Calculated properties

Within HSE06, Y4AsP2Te (No. 65) (using the Sc4AsP2Te cell parameters) is found to have a frequency of the lowest Γ-point optical mode (negative values denote imaginary frequencies) of 99.89 cm⁻¹. titanium nitride (001) on top of sodium chloride (001) was studied in r2SCAN+rVV10 with HSE06 band edges, where its electron Schottky barrier equals 1.54 eV. S on Se's site in GaSe2 (P1) (site 1a at 0.84 0.42 0.97, in the growth that favours it most) was studied in r2SCAN+rVV10 with HSE06 band edges, where its formation energy in the 0 charge state with the Fermi level at the valence band maximum equals 0.06 eV. ZnIn4P4Te (No. 160) was studied in r2SCAN, where its V/N equals 26.6 Å³/atom.